cotunnite-type CaH₂ in Pnma
functional: DFT-r2SCAN
volume of the conventional unit cell: 141.5 Å³
number of formula units Z: 4

PtZnGe₄N₄ in P4₂/mcm
functional: DFT-PBEsol
volume of the unit cell: 623.7 Å³
number of atoms in the cell: 20

Ba₂ScSe₄ in I4/mmm
functional: DFT-PBEsol
unit cell volume (14 atoms): 419.2 Å³
volume per atom: 29.94 Å³

Cd₃ZnTe₄ in C2
functional: r²SCAN+rVV10
cell volume: 1051 Å³
number of formula units Z: 4

In₂Al₂BAs₃P₂ in Cm
functional: DFT-r2SCAN
volume of the conventional unit cell (Z = 2): 433.6 Å³

Si₆O in P3̄1m
functional: GFN1-xTB (tight binding)
remark: doubtful: it relaxed to a cell whose proportions differ from the given one's by over 8%
unit cell volume (Z = 1): 111.6 Å³

GaBAsSb in Cc
functional: r²SCAN-L
cell volume (16 atoms): 324.6 Å³
volume per atom: 20.29 Å³

BeGa₂GeN₄ in I4̄
functional: DFT-r2SCAN
unit-cell volume: 164.0 Å³
number of atoms in the cell: 16

Mg5CdTe6 in P31m
functional: DFT-PBEsol
unit-cell volume (Z = 1): 402.1 Å³

LaCu4Al2 in Pnma
functional: DFT (LDA)
cell volume: 419.2 Å³
number of formula units Z: 4
volume per atom: 14.97 Å³

MgGa₂Sn in P4/mmm
functional: DFT-r2SCAN
conventional cell volume (Z = 1): 82.20 Å³

Mn2FePtCo2 in P4mm
functional: DFT-PBEsol
conventional cell volume: 72.88 Å³
number of atoms in the cell: 6